According to band alignment in G0W0 (on r2SCAN's bands), the (010) surface of Ga(SH)S (Pca21) has a G0W0 ionization potential of the most stable surface of 7.71 eV and a surface electron affinity from one-shot GW of 3.56 eV.